compound & space group & method & plasma frequency ωp [eV] & RMS Fermi velocity [×10⁵ m/s] & ρ0λ product [×10⁻¹⁶ Ω m²] & minimum plasma frequency [eV] & maximum plasma energy ħω_p [eV] & ρλ product along the best axis [×10⁻¹⁶ Ω m²] \\
\hline
monoclinic MoCr₃Rb₂F₁₂ & C2/m & r2SCAN+U & 0.54 & 2.06 & 380 & 0.01 & 0.92 & 137 \\
monoclinic Sc₆BiSe₃ & P2₁/m & r2SCAN meta-GGA & 1.69 & 1.96 & 37.0 & 1.38 & 2.11 & 25.7 \\
La2TaIr3Si4 & P-4m2 & r2SCAN meta-GGA & 3.43 & 3.52 & 16.9 & 2.32 & 3.86 & 14.2 \\
monoclinic AuNi₆Fe₂ & C2/m & r2SCAN meta-GGA & 5.59 & 4.34 & 10.3 & 5.43 & 5.76 & 9.76 \\
hexagonal AuScSi & P6̄m2 & r2SCAN meta-GGA & 1.47 & 3.86 & 112 & 1.19 & 1.60 & 108 \\
tetragonal Ta₅Ba₂O₉ & P4/mmm & r2SCAN meta-GGA & 3.18 & 6.34 & 31.3 & 0.99 & 3.83 & 21.6 \\
Na3Mn3CrSe8 & R-3m & r2SCAN meta-GGA & 1.96 & 3.34 & 47.2 & 1.14 & 2.26 & 36.4 \\
tetragonal Au₅MgGe & P4/mmm & r2SCAN meta-GGA & 7.45 & 10.9 & 10.2 & 7.23 & 7.56 & 9.94 \\